| Formula | Symmetry | Theory | Result |
|---|---|---|---|
| MgLaPd2 | R-3m | r²SCAN | cell volume V (hexagonal axes) 261.3 Å³; number of formula units Z 3; volume per atom 21.78 Å³ |
| HfPtGe | P63mc, no. 186 | r²SCAN | cell volume V 224.0 Å³; number of formula units Z 4; volume per atom 18.67 Å³ |
| RbCd2Hg2As3 | P-4m2, no. 115 | GGA-PBE | cell volume V (8 atoms) 218.4 Å³ |
| CsAuMgTe2 | Cmme | SevenNet-0 (machine-learned potential) | cell volume V 772.5 Å³; number of atoms in the cell 20 |
| SnGeTe2 | C2/m, no. 12 | PET-OMAD-S (machine-learned potential) | cell volume V (8 atoms) 225.7 Å³ |
| BaHgAsF | P4/nmm | r²SCAN | cell volume V 187.5 Å³; number of formula units Z 2; volume per atom 23.44 Å³ |
| K5Cd2As3 | I4/mmm, no. 139 | GGA-PBEsol | cell volume V (Z = 2) 590.5 Å³ |
| wurtzite cadmium selenide | P63mc, no. 186 | GGA-PBEsol | cell volume V 112.9 Å³; number of formula units Z 2 |